First-principles data

- HfTa$_{2}$C$_{3}$ [Immm]: DFT (PBEsol) longitudinal wave velocity of the polycrystalline aggregate 6.577 km s⁻¹, shear sound speed (polycrystalline) 3.974 km s⁻¹, Debye characteristic temperature from elastic data 582.7 K
- CsKBr2 [Fm-3m]: PET-OMat-S+D3(BJ) (machine-learned potential) longitudinal wave velocity of the polycrystalline aggregate 2.541 km s⁻¹, shear sound speed (polycrystalline) 1.286 km s⁻¹, Debye characteristic temperature from elastic data 130.1 K
- Ba$_{4}$Te$_{3}$O [Pm$\bar{3}$m]: PET-MAD-S 1.6+D3(BJ) (machine-learned potential) longitudinal wave velocity of the polycrystalline aggregate 3.601 km s⁻¹, shear sound speed (polycrystalline) 2.140 km s⁻¹, Debye characteristic temperature from elastic data 208.2 K
- Pd7Ag [Fm-3m]: PET-OMAD-S (machine-learned potential) longitudinal wave velocity of the polycrystalline aggregate 4.450 km s⁻¹, shear sound speed (polycrystalline) 1.796 km s⁻¹, Debye characteristic temperature from elastic data 247.0 K